We ran r2SCAN shifted to the HSE06 gap on ErAcO₃ [Pnma] and found that its a-axis refractive index at 589 nm is 2.02, its refractive index along the b axis at 589 nm is 2.00 and its refractive index n in the crystallographic c direction at λ = 589 nm is 2.03.